RuTaBa2O6 [P4/mmm] by optB88-vdW => cell volume V (Z = 1) 136.6 Å³
NbTa2P3 [P-62m] by GGA-PBEsol => unit cell volume 105.0 Å³, number of atoms in the cell 6
quartz-type AlAsO4 by SevenNet-l3i5 (machine-learned potential) => conventional cell volume 261.1 Å³, number of atoms in the cell 18
AgYTe2 [Fd-3m] by r²SCAN+rVV10 => unit cell volume (64 atoms) 1845 Å³
BiLaO2Se [Cmcm] by r²SCAN+rVV10 => cell volume 383.6 Å³, number of atoms in the cell 20, volume per atom 19.18 Å³
ZrSi2O6 [C222] by r²SCAN => unit cell volume 306.7 Å³, number of formula units Z 2, volume per atom 17.04 Å³
FeO [R-3m] by GGA-PBEsol => cell volume (hexagonal axes) 55.45 Å³, number of formula units Z 3
PuLa2Ca3N6 [C2/m] by r²SCAN => unit-cell volume 386.9 Å³, number of atoms in the cell 24